Calculated properties

Crystal	Symmetry	System	Theory	Result	expt.
Pa2N3Cl	C2/m, no. 12	-	HSE06	theoretical energy gap 3.17 eV	-
B4 ZnO	-	P replacing O (P_O)	HSE06	(0/1−) acceptor level above the valence band 1.74 eV; (0/1−) acceptor level below the conduction band 0.79 eV	ZnO (P63mc): defect level above the valence band = 0.123 eV (for P, acceptor, photoluminescence), defect level above the valence band = 127 meV (for P, acceptor, photoluminescence)
W3PuK2O12	R-3m, no. 166	-	r²SCAN	magnitude of the Pu spin magnetic moment with spin-orbit coupling 3.31 μB	-
Sc4Ru2PdCu	R-3m	99Ru Mössbauer spectrum	r²SCAN	Ru isomer shift relative to Ru metal 0.08 mm/s; nuclear quadrupole coupling constant of ruthenium -0.03 mm/s; ruthenium electric field gradient (V_zz) -0.42 ×10²¹ V/m²; asymmetry parameter η of the Ru EFG tensor 0.00	-
Mg5Pd6Zn	Immm	-	r²SCAN	ρλ along the worst axis 10.3 ×10⁻¹⁶ Ω m²	-
Ba2TiNbO6	Fm-3m	-	r2SCAN+U	optical absorption per unit volume of a small spherical particle in water between 400 and 700 nm 0.90 μm²/μm³; optical absorption per unit volume of a small spherical particle in water between 700 and 1350 nm 28 μm²/μm³	-
Ba6TeS4	Cmcm, no. 63	-	r2SCAN+rVV10	shear modulus G 17.9 GPa; modulus of elasticity 46.1 GPa; Poisson's ratio σ 0.29; ρ_calc 4.54 g/cm^3; bulk modulus (K) 36.5 GPa; elastic anisotropy index Aᵁ 0.62	-
Mg2BaO3	Immm, no. 71	electrons as charge carriers	r2SCAN + SOC	maximum power factor per unit relaxation time (PF/τ) for Seebeck magnitudes ≥ 100 μV/K at 300 K 3.5 ×10¹⁰ W/(m K² s); maximum power factor per unit relaxation time (PF/τ) for Seebeck magnitudes ≥ 100 μV/K at 600 K 11 ×10¹⁰ W/(m K² s)	-